compound & space group & case & theory & splitting between majority- and minority-spin CBMs (HSE06-based G0W0, SOC included) [eV] & energy of the lowest unoccupied d state above the CBM (G0W0 on HSE06, with SOC) [eV] \\
\hline
Fe$_{3}$O$_{4}$ & Imma & start: HSE06 & spin-polarised G₀W₀@HSE06 (with PBEsol+U's spin-orbit coupling added) & 0.96 & 0.00 \\